Simulation summary

NaAl(PO4)F (C2/c) | r²SCAN | vibrational free energy (50 K): 90 meV/atom | vibrational free energy (100 K): 89 meV/atom | vibrational free energy (200 K): 83 meV/atom | vibrational free energy (298 K): 71 meV/atom | vibrational free energy (600 K): 3 meV/atom | vibrational free energy (1000 K): -140 meV/atom